DFT results

PBEsol gives Ni3Ga2As (Pnma) a magnetic moment per atom of 0.00 μ_B/atom.

HSE06 gives Np2Te5 (P42/nmc) a magnetic moment per atom of 1.00 μ_B/atom.

r²SCAN+rVV10 gives Sr2UNpS6 (P21/c) a magnetic moment per atom of 0.50 μ_B/atom.

r²SCAN gives CaEuTi2N4 (Pmm2) a magnetic moment per atom of 0.86 μ_B/atom.

r²SCAN gives Gd2MnCo2 (Immm) (remark: not the ground state) a magnetic moment per atom of 3.95 μ_B/atom.

r²SCAN gives Pb2SnO4 (P42/mbc) a magnetic moment per atom of 0.00 μ_B/atom.

r²SCAN predicts that LiMgAlF6 (P-31c) has a magnetic moment per atom of 0.00 μ_B/atom.

r²SCAN predicts that ordered Mn2FeGe0.5Si0.5 (P-4m2) (remark: doubtful) has a magnetic moment per atom of 0.50 μ_B/atom.